Calculated properties

compound	space group	functional	result
Al1 In1 Mg1 O4	#91	r2SCAN + spin-orbit coupling	hole-band spin splitting 0.00 meV; energy separation of the spin-split conduction bands 0.00 meV
As1 Cd3 Cl3	#62	r2SCAN + spin-orbit coupling	hole-band spin splitting 0.00 meV; linear spin-splitting coefficient for holes 0.00 eV Å; energy separation of the spin-split conduction bands 0.00 meV; spin-splitting strength α in the conduction band 0.00 eV Å
Bi1 Ca2 Mg1 Sb1	#36	r2SCAN + spin-orbit coupling	hole-band spin splitting 11 meV; linear spin-splitting coefficient for holes 0.32 eV Å; energy separation of the spin-split conduction bands 0.00 meV; spin-splitting strength α in the conduction band 0.12 eV Å
C13H14FIN2	P-1	r2SCAN + spin-orbit coupling	hole-band spin splitting 0.00 meV; linear spin-splitting coefficient for holes 0.00 eV Å; energy separation of the spin-split conduction bands 0.00 meV; spin-splitting strength α in the conduction band 0.00 eV Å
K2 Li1 Na1 Te2	#72	r2SCAN + spin-orbit coupling	hole-band spin splitting 0.00 meV; linear spin-splitting coefficient for holes 0.00 eV Å; energy separation of the spin-split conduction bands 0.00 meV; spin-splitting strength α in the conduction band 0.00 eV Å
Cu1 K1 Te1	#194	r2SCAN + spin-orbit coupling	hole-band spin splitting 0.00 meV; linear spin-splitting coefficient for holes 0.00 eV Å; energy separation of the spin-split conduction bands 0.00 meV; spin-splitting strength α in the conduction band 0.00 eV Å
Al1 F3	#63	r2SCAN + spin-orbit coupling	hole-band spin splitting 0.00 meV; linear spin-splitting coefficient for holes 0.00 eV Å; energy separation of the spin-split conduction bands 0.00 meV; spin-splitting strength α in the conduction band 0.00 eV Å
C₁₅H₁₉AgBrN₃O	#2	r2SCAN + spin-orbit coupling	hole-band spin splitting 0.00 meV; linear spin-splitting coefficient for holes 0.00 eV Å; energy separation of the spin-split conduction bands 0.00 meV; spin-splitting strength α in the conduction band 0.00 eV Å
Ac3 Ga5 O14 Sn1	#150	r2SCAN + spin-orbit coupling	hole-band spin splitting 19 meV; linear spin-splitting coefficient for holes 0.09 eV Å; energy separation of the spin-split conduction bands 0.00 meV
MgCuP	Pnma	r2SCAN + spin-orbit coupling	hole-band spin splitting 0.00 meV; linear spin-splitting coefficient for holes 0.00 eV Å; energy separation of the spin-split conduction bands 0.00 meV; spin-splitting strength α in the conduction band 0.00 eV Å
PbSn2GeTe4	P2/m	r2SCAN + spin-orbit coupling	hole-band spin splitting 0.00 meV; linear spin-splitting coefficient for holes 0.00 eV Å; energy separation of the spin-split conduction bands 0.00 meV; spin-splitting strength α in the conduction band 0.00 eV Å
As1 F8 Sb1	#11	r2SCAN + spin-orbit coupling	hole-band spin splitting 0.00 meV; linear spin-splitting coefficient for holes 0.00 eV Å; energy separation of the spin-split conduction bands 0.00 meV; spin-splitting strength α in the conduction band 0.00 eV Å
CsRbSe2	P-62m	r2SCAN + spin-orbit coupling	hole-band spin splitting 0.00 meV; energy separation of the spin-split conduction bands 0.00 meV
C₁₆H₁₂ClNO₃	#2	r2SCAN + spin-orbit coupling	hole-band spin splitting 0.00 meV; linear spin-splitting coefficient for holes 0.00 eV Å; energy separation of the spin-split conduction bands 0.00 meV; spin-splitting strength α in the conduction band 0.00 eV Å
C₁₁H₁₀N₄	#2	r2SCAN + spin-orbit coupling	hole-band spin splitting 0.00 meV; linear spin-splitting coefficient for holes 0.00 eV Å; energy separation of the spin-split conduction bands 0.00 meV; spin-splitting strength α in the conduction band 0.00 eV Å
Rb3Ta2AsS11	Cc	r2SCAN + spin-orbit coupling	hole-band spin splitting 0.00 meV; energy separation of the spin-split conduction bands 18 meV
Sn2(PO4)2(SO4)	Cc	r2SCAN + spin-orbit coupling	hole-band spin splitting 0.00 meV; energy separation of the spin-split conduction bands 0.00 meV
Al2 Ba1 Se4	#97	r2SCAN + spin-orbit coupling	hole-band spin splitting 4 meV; linear spin-splitting coefficient for holes 0.11 eV Å; energy separation of the spin-split conduction bands 0.00 meV
Al1 Ba2 In1 O5	#194	r2SCAN + spin-orbit coupling	hole-band spin splitting 0.00 meV; linear spin-splitting coefficient for holes 0.00 eV Å; energy separation of the spin-split conduction bands 0.00 meV; spin-splitting strength α in the conduction band 0.00 eV Å
Ag1 Al1 La2 S5	#36	r2SCAN + spin-orbit coupling	hole-band spin splitting 0.00 meV; energy separation of the spin-split conduction bands 0.00 meV
Cl6 Cu1 Pt1 Rb1	#149	r2SCAN + spin-orbit coupling	hole-band spin splitting 7 meV; energy separation of the spin-split conduction bands 21 meV
Au1 Bi5 Sr8	#82	r2SCAN + spin-orbit coupling	hole-band spin splitting 16 meV; linear spin-splitting coefficient for holes 0.23 eV Å; energy separation of the spin-split conduction bands 370 meV
Br1 K6 O5 Sb1	#216	r2SCAN + spin-orbit coupling	hole-band spin splitting 0.00 meV; energy separation of the spin-split conduction bands 0.00 meV
F6 Mg1 Rb1 Rh1	#74	r2SCAN + spin-orbit coupling	hole-band spin splitting 0.00 meV; linear spin-splitting coefficient for holes 0.00 eV Å; energy separation of the spin-split conduction bands 0.00 meV; spin-splitting strength α in the conduction band 0.00 eV Å
Sr4AsPBr2	P2/m	r2SCAN + spin-orbit coupling	hole-band spin splitting 0.00 meV; linear spin-splitting coefficient for holes 0.00 eV Å; energy separation of the spin-split conduction bands 0.00 meV; spin-splitting strength α in the conduction band 0.00 eV Å
I6 In1 Lu1	#5	r2SCAN + spin-orbit coupling	hole-band spin splitting 5 meV; linear spin-splitting coefficient for holes 0.15 eV Å; energy separation of the spin-split conduction bands 59 meV
F4 Na2 Pb1	#227	r2SCAN + spin-orbit coupling	hole-band spin splitting 0.00 meV; linear spin-splitting coefficient for holes 0.00 eV Å; energy separation of the spin-split conduction bands 0.00 meV; spin-splitting strength α in the conduction band 0.00 eV Å
C₄H₆ClLiO₆	#2	r2SCAN + spin-orbit coupling	hole-band spin splitting 0.00 meV; linear spin-splitting coefficient for holes 0.00 eV Å; energy separation of the spin-split conduction bands 0.00 meV; spin-splitting strength α in the conduction band 0.00 eV Å
6H-ZnS	-	r2SCAN + spin-orbit coupling	hole-band spin splitting 0.00 meV; energy separation of the spin-split conduction bands 0.00 meV
RbTlTeSe4	Cm	r2SCAN + spin-orbit coupling	hole-band spin splitting 46 meV; energy separation of the spin-split conduction bands 28 meV
F4 Sn1	#139	r2SCAN + spin-orbit coupling	hole-band spin splitting 0.00 meV; linear spin-splitting coefficient for holes 0.00 eV Å; energy separation of the spin-split conduction bands 0.00 meV; spin-splitting strength α in the conduction band 0.00 eV Å
KMo2O6F	C2/c	r2SCAN + spin-orbit coupling	hole-band spin splitting 0.00 meV; linear spin-splitting coefficient for holes 0.00 eV Å; energy separation of the spin-split conduction bands 0.00 meV; spin-splitting strength α in the conduction band 0.00 eV Å